Computed values

Within r2SCAN+rVV10, HfTl2I6 (No. 148) is found to have an in-plane (ab) hole effective mass of 0.89 m₀ and a c-axis hole effective mass of 2.6 m₀.